{"formula": "Ga2 I8 V1", "sg": "C2/m", "xc": "r2SCAN+U+rVV10", "electric field gradient Vzz at Ga [×10²¹ V/m²]": -2.86, "EFG asymmetry (Ga)": 0.80, "absolute value of eQV_zz/h at the gallium nucleus [MHz]": 11.8, "max. NQR freq. (Ga) [MHz]": 6.50, "electric field gradient Vzz at V [×10²¹ V/m²]": 0.82, "EFG asymmetry (V)": 0.03}
{"formula": "Ni2VS4", "sg": "Imma", "xc": "DFT-r2SCAN", "electric field gradient Vzz at V [×10²¹ V/m²]": -3.08, "EFG asymmetry (V)": 0.88, "absolute value of eQV_zz/h at the vanadium nucleus [MHz]": 3.87, "max. NQR freq. (V) [MHz]": 0.760}
{"formula": "BaSr2CaZn", "sg": "P4/mmm", "xc": "DFT-r2SCAN", "electric field gradient Vzz at Sr [×10²¹ V/m²]": -7.46, "absolute value of eQV_zz/h at the strontium nucleus [MHz]": 55.0, "max. NQR freq. (Sr) [MHz]": 9.16, "electric field gradient Vzz at Ca [×10²¹ V/m²]": -3.32, "EFG asymmetry (Ca)": 0.00}
{"formula": "ordered Mg0.5Zn0.5Br2", "sg": "C2/m", "xc": "r2SCAN+rVV10", "electric field gradient Vzz at Mg [×10²¹ V/m²]": 0.134, "EFG asymmetry (Mg)": 0.30, "absolute value of eQV_zz/h at the magnesium nucleus [MHz]": 0.647, "max. NQR freq. (Mg) [MHz]": 0.191, "electric field gradient Vzz at Zn [×10²¹ V/m²]": 0.25, "EFG asymmetry (Zn)": 0.08}